crystal  space group  functional  result
Sr8Pd3Pt2  Cmmm, #65  r²SCAN  real part of the dielectric function at 633 nm -7.4; Im(ε) at 633 nm 13
Fe5Sn  P-3m1  SCAN  DOS near EF (about ±0.2 eV) 0.550 states/eV per atom; spin polarization around the Fermi energy -36.96 %; maximum local spin moment 2.755 Bohr magnetons